First-principles data

With r2SCAN shifted to the HSE06 gap, we obtain for Y2WO6 (space group P212121) a refractive index at long wavelengths of 2.07, an electronic permittivity of 4.27, a refractive index at 589 nm of 2.11, a birefringence at long wavelengths of 0.034, a birefringence at 589 nm of 0.038 and a Abbe number of 31.
Calculations on hafnium ditelluride (space group R-3m, #166) with r2SCAN+rVV10 yield a field gradient Vzz (Hf) of -10.1 ×10²¹ V/m², a field gradient's asymmetry (Hf) of 0.00, a quadrupole coupling size (Hf) of 824 MHz, a highest NQR line (Hf) of 177 MHz, a field gradient Vzz (Te) of -3.70 ×10²¹ V/m² and a field gradient's asymmetry (Te) of 0.00.
Calculations on PaBN (space group Cmcm, #63) with r2SCAN meta-GGA yield a volume of 12.1 Å³ per atom.
With r2SCAN+rVV10 with HSE06 band edges, we obtain for Fm-3m Na2Te(111) on Fm-3m PbTe(111) a valence offset (film less substrate) of -1.03 eV and a conduction offset (film less substrate) of 1.30 eV.
With r2SCAN meta-GGA, we obtain for Mg3ScGaO6 (space group R3m, #160) a lowest optical phonon at the zone centre (negative if imaginary) of 78.93 cm⁻¹, a mean electronic relative permittivity of 3.329, a long-wavelength refractive index (mean over directions) of 1.825 and a birefringence (extraordinary less ordinary index) of -0.060.
Calculations on Sn5S6 (space group C2/m, #12) with r2SCAN+rVV10 yield a magnetic moment of 0.00 μB per atom.
Calculations on Mg8Sn8Sb15F (space group C2, #5) with HSEsol yield a calculated band gap of 0.74 eV.
Calculations on C2H6N4Se2 (space group P21/c) with HSE06+D3 yield a calculated smallest direct gap of 2.191 eV.
Calculations on Mg vacancy in AgMgGaSe3 (space group Cm) with r2SCAN+rVV10 with HSE06 band edges (remark: further charges may be stable) yield a transition level above valence band (-1/-2) of 0.63 eV and a transition level below conduction band (-1/-2) of 0.66 eV.
Calculations on C3S2Cl4 (space group P2_1/c, #14) with r2SCAN+rVV10 yield an electrons per atom (filled shells, C 2p) of 2.8, an electrons per atom (filled shells, S 3p) of 3.7, a band centre from the valence band top (filled shells, S 3p) of -4.35 eV, an electrons per atom (filled shells, Cl 3p) of 5.1 and a band centre from the valence band top (filled shells, Cl 3p) of -2.75 eV.
With r2SCAN meta-GGA, we obtain for Sc5Mg2Rh2In (space group P4/mbm) a resistivity times mean free path along worst axis of 23.1 ×10⁻¹⁶ Ω m².
With r2SCAN, against HSE06's band edges, we obtain for interstitial Pd in Zr2ON2 (space group C2/m) a defect's donor level, below the conduction-band bottom of 0.89 eV and a defect's deepest level, from the nearer band edge of 0.89 eV.
With r2SCAN+rVV10 shifted to the HSE06 gap, we obtain for GaSiAsTe (space group P3m1, #156) a refractive index at 589 nm (across c) of 3.69 and a refractive index at 589 nm (along c) of 3.61.
With DFT (PBEsol), we obtain for the (10-10) facet of Hf6ZnSn2 (space group P-62m, #189) (film thickness 19.8 Å) a density of states within about 0.2 eV of the Fermi level of 0.960 states/eV per atom.
Calculations on the bcc Na(110)/cubic SrF2(111) interface with r2SCAN+rVV10 yield a shortest distance across of 2.35 Å and an interface dipole of 1.23 eV.
With r2SCAN meta-GGA, we obtain for Ca3MoO6 (space group R-3) (at 300 K) a median free path (heat carriers) of 49 nm, a median speed (heat carriers) of 3.4 km/s and a median lifetime (heat carriers) of 14 ps.